DFT results

| Crystal | Symmetry | Functional | Result |
|---|---|---|---|
| MgSSe$_2$Te$_2$Zn$_4$ | Cm, monoclinic | SevenNet-0 (machine-learned potential) | unit-cell volume 516.4 Å³; number of formula units Z 2 |
| AuBa$_{12}$Pd$_5$ | C2/m, monoclinic | r2SCAN+rVV10 | unit-cell volume 1641 Å³; number of atoms in the cell 36 |
| CN$_2$Ta$_2$W | P3m1, trigonal | r2SCAN | unit-cell volume 64.14 Å³; number of formula units Z 1 |
| BaMgO$_8$S$_2$ | R$\bar{3}$, rhombohedral | MACE-MPA-0 (machine-learned potential) | unit-cell volume (hexagonal axes, Z = 3) 476.9 Å³ |